First-principles data

compound & symmetry & theory & cell volume V [Å³] & number of formula units Z \\
\hline
Mo2Ta3Nb4 & No. 164 & DFT-LDA & 148.8 & 1 \\